hexagonal HfVB4 (#191); r²SCAN; net moment per formula unit: 0.00 μB
HgSiI2F6 (P-1); r²SCAN; net moment per formula unit: 0.00 μB